Simulation summary

MACE-MPA-0 (machine-learned potential) run on Al2LiNaO4 (Pc) finished: cell volume = 189.8 Å³, number of atoms in the cell = 16
GGA-PBEsol run on CsLuO2 (P6_3/mmc) finished: unit cell volume = 137.5 Å³, number of atoms in the cell = 8
GGA-PBE run on zinc-blende CdS (F-43m) finished: unit cell volume = 207.3 Å³, number of atoms in the cell = 8
GGA-PBEsol run on La3Sn (I4/mmm) finished: cell volume = 241.5 Å³, number of formula units Z = 2
GGA-PBEsol run on HfSnTi3Zr3 (P3m1) finished: unit cell volume = 317.0 Å³, number of atoms in the cell = 16, volume per atom = 19.81 Å³
PET-OMAD-S (machine-learned potential) run on BiCaS3 (C2/m) finished: cell volume V = 524.3 Å³, number of atoms in the cell = 20
HSE06 run on AsTe2Y3 (P-3m1) finished: cell volume = 164.5 Å³, number of formula units Z = 1
HSE06 run on AgAuSc (I4mm) finished: unit-cell volume (6 atoms) = 111.1 Å³